Computed values

CoGa3 [P4_2/mnm]
functional: GGA-PBEsol
spin contribution to the Co magnetic moment: 0.00 μB